Calculations on hexagonal ordered V2Ge0.5Si0.5N (space group P-6m2) with r²SCAN yield an energy above hull (E_hull) of 111 meV per atom, a cohesive energy of 5.42 eV/atom, a D(E_F) of 0.48 per eV per atom, a bare Sommerfeld coefficient of 4.52 mJ/(mol K²) and a mass density of 5.96 g/cc.
With r²SCAN, we obtain for SC16 GaAs (space group Pa-3) an energy above hull (E_hull) of 164 meV per atom, a cohesive energy of 3.14 eV/atom, a D(E_F) of 0.002 per eV per atom, a bare Sommerfeld coefficient of 0.010 mJ/(mol K²) and a mass density of 5.70 g/cc. Experimentally, GaAs (F-43m) has a cohesive energy of 156 kcal/mol (four-coordinate structure). Experimentally, GaAs (cubic, F-43m) has a density of 5.3 g/cm³ (single crystal).
Calculations on melt-quenched amorphous HfO2–SiO2–La2O3 (49.7 mol% HfO2, 42.2 mol% SiO2, 8.1 mol% La2O3) with r2SCAN+rVV10 (remark: a learned potential made the glass) yield a S_vib at T = 300 K of 2.24 k_B per atom and a zero-point energy of 80.1 meV per atom.
With PBEsol+DMFT, we obtain for the (100) face of tetragonal CaRh2Ge2 (space group I4/mmm) (6.2-Å-thick slab) an electronic specific-heat coefficient γ of 9.980 mJ/(mol K²).
With r2SCAN, quasi-harmonic to first order, at constant pressure, with the electrons' part, if any, we obtain for RuSi2 (space group Cmce) a C_p(300 K) from r2SCAN of 63.0 J/(mol K).
With PBEsol+DMFT, we obtain for the (101) face of tetragonal HfTi2Al4 (space group I4/mmm) (4.1-Å-thick slab) an electronic specific-heat coefficient γ of 56.826 mJ/(mol K²).
Calculations on orthorhombic BaMn2NP (space group Cmcm) (under an applied pressure of 7.5 GPa) with PBEsol+DMFT (remark: not the ground state) yield an electronic specific-heat coefficient γ of 59.65 mJ/(mol K²).
With r2SCAN+rVV10, we obtain for orthorhombic ordered LaTe2Se0.5S0.5 (space group Amm2) a lattice vibrational entropy at 50 K of 24.8 J/(mol K), a lattice vibrational entropy at 100 K of 69.2 J/(mol K), a lattice vibrational entropy at 200 K of 129.6 J/(mol K), a lattice vibrational entropy at 298 K of 167.6 J/(mol K), a lattice vibrational entropy at 600 K of 236.4 J/(mol K) and a lattice vibrational entropy at 1000 K of 287.2 J/(mol K).